DFT results

DFT (r2SCAN) predicts that ZrFe2Ge2 [#139] has a unit cell volume (Z = 2) of 153.9 Å³. DFT-PBEsol predicts that hafnium(IV) silicate [#11] has a conventional cell volume of 126.5 Å³, a number of formula units Z of 2 and a volume per atom of 10.55 Å³. SevenNet-0 (machine-learned potential) gives CuAg3In4Te8 [#8] a conventional cell volume of 1097 Å³ and a number of formula units Z of 2. DFT (LDA) gives NaScPb2O6 [#146] a unit-cell volume (hexagonal axes) of 377.5 Å³ and a number of atoms in the cell of 30. r2SCAN+rVV10 gives PbBi3 [#166] a cell volume (hexagonal axes) of 402.1 Å³ and a number of atoms in the cell of 12. DFT (r2SCAN) gives YMgTa2N4 [#58] a unit cell volume (16 atoms) of 179.8 Å³. DFT-PBE predicts that dilithium tungstate [#146] has a unit cell volume (hexagonal axes, Z = 3) of 382.2 Å³ and a volume per atom of 18.20 Å³. DFT (r2SCAN) gives KRb3H4Po4 [#44] a unit cell volume of 800.0 Å³, a number of formula units Z of 2 and a volume per atom of 33.33 Å³. r2SCAN+rVV10 gives KNa3Al4Si4O16 [P63] a conventional cell volume of 706.7 Å³ and a number of formula units Z of 2. DFT (r2SCAN) predicts that La4Ru [#12] has a cell volume V of 345.8 Å³, a number of formula units Z of 2 and a volume per atom of 34.58 Å³. DFT (r2SCAN) predicts that CdScBi [P4/nmm] has a unit cell volume (Z = 2) of 159.1 Å³. DFT (r2SCAN) predicts that Ti15Si9C [#186] has a volume of the conventional unit cell of 736.5 Å³ and a number of formula units Z of 2. DFT-PBEsol gives Zr3NbAl2C2 [#156] a unit cell volume (Z = 1) of 129.9 Å³ and a volume per atom of 16.24 Å³. DFT (r2SCAN) gives CaMg3F8 [#221] a cell volume V of 129.2 Å³ and a number of formula units Z of 1. DFT (r2SCAN) gives La2Pd3Ge4Si [#115] a unit cell volume (Z = 1) of 195.2 Å³. MACE-MPA-0 (machine-learned potential) predicts that Nb4AuC2S [#187] has a unit cell volume (Z = 1) of 117.0 Å³. PET-OMat-S (machine-learned potential) gives Sc5Ag4Al [#123] a volume of the unit cell of 201.6 Å³ and a number of formula units Z of 1. DFT-PBEsol gives SrPtGe3 [#107] a volume of the conventional unit cell (Z = 2) of 202.5 Å³ and a volume per atom of 20.25 Å³. MACE-MPA-0 (machine-learned potential) predicts that Ba2ZrSnO6 [P4/mmm] has a unit cell volume of 150.5 Å³ and a number of atoms in the cell of 10. DFT-PBE predicts that Li3Mg3Ge2Si [#189] has a unit-cell volume (Z = 1) of 157.9 Å³. rigid-ion Morse (force field) gives Sc2O3 [P-3m1] a cell volume (Z = 1) of 58.74 Å³. vdW-DF predicts that AuAg [#221] has a unit cell volume of 37.81 Å³ and a number of formula units Z of 1. BLYP gives BaRh6Si4 [#187] a cell volume (11 atoms) of 178.9 Å³ and a volume per atom of 16.26 Å³. DFT (r2SCAN) gives KIrSe2 [#164] a unit-cell volume (Z = 1) of 92.95 Å³.